First-principles data

CsInSiO4 (Imm2, orthorhombic) by HSE06 -> calculated energy band gap 4.46 eV
GaCmTeO6 (P-31c) by r2SCAN -> me* 0.45 m_0
CrAu3 (Pm-3m, cubic) by r2SCAN -> Cr atomic magnetic moment μ(Cr) 3.93 Bohr magnetons, Au atomic magnetic moment μ(Au) 0.12 Bohr magnetons
MgCd4Se5 (I-4, tetragonal) by r²SCAN+rVV10 -> average atomic basin volume of magnesium from Bader analysis 6.8 Å³, average atomic basin volume of cadmium from Bader analysis 22.1 Å³, average atomic basin volume of selenium from Bader analysis 36.7 Å³